Task: estimate the PBEsol result for Sc4ZrAg (P4/mmm).
Answer: volume per atom 22.0 Å³ per atom

Q: What does r²SCAN give for ScPdSn2 (I4/mmm)?
A: The nearest-neighbour bond length d(Pd–Sn) is 2.74 angstrom, the nearest-neighbour bond length d(Sc–Pd) is 2.99 angstrom and the nearest-neighbour bond length d(Sc–Sn) is 3.10 angstrom.

Q: What does r²SCAN give for Sc5Mg2Ir2Pd (P4/mbm)?
A: The reflectance at a wavelength of 450 nm is 45 %, the reflectance at a wavelength of 550 nm is 51 %, the reflectance at a wavelength of 633 nm is 57 % and the reflectance at a wavelength of 650 nm is 58 %.

Task: estimate the HSE06 result for Sn on Ga's site next to Sn on Ga's site in beta-Ga2O3 (C2/m).
Answer: binding energy E_b (isolated defects minus complex) for Sn_Ga (q = +1) + Sn_Ga (q = +1) → (Sn_Ga-Sn_Ga) (q = +2) -0.49 eV

Task: estimate the r²SCAN+rVV10 result for HgGaGeSi4As3 (P1).
Answer: volume per atom 22.2 Å³ per atom

Q: What does MACE-MPA-0 (machine-learned potential) give for TiAgAu (I4mm)?
A: The enthalpy of formation is -0.22 eV atom⁻¹.

Task: estimate the r²SCAN with HSE06 band edges result for substitutional Co on the Cu site (CoCu) in delafossite LaCuO2 (under the most favorable growth conditions for the defect).
Answer: charge-state +1 formation energy (E_F at the VB maximum) 0.04 eV, charge-state 0 formation energy (E_F at the VB maximum) 1.29 eV, charge-state -1 formation energy (E_F at the VB maximum) 5.14 eV, charge-state -2 formation energy (E_F at the VB maximum) 8.49 eV and charge-state -3 formation energy (E_F at the VB maximum) 12.60 eV

Task: estimate the r²SCAN result for Y3RhC4 (Immm).
Answer: shear modulus 85.1 GPa, modulus of elasticity 216 GPa, lateral contraction ratio ν 0.27, crystal density 6.22 g/cc, bulk modulus 155 GPa and universal anisotropy factor A_U 0.38